Simulation summary

NaPmO<sub>2</sub> (R-3m, #166)
functional: r²SCAN
mean atomic volume: 15 Å³ per atom

Sr2Fe2OS2Cl2 (I4/mmm)
functional: MACE-MPA-0 (machine-learned potential)
mean atomic volume: 21 Å³ per atom

(HCl)(HI) (Cm, #8)
functional: r²SCAN+rVV10
mean atomic volume: 24 Å³ per atom

Ni<sub>2</sub>Pd<sub>3</sub> (C2/c, #15)
functional: r²SCAN
mean atomic volume: 13 Å³ per atom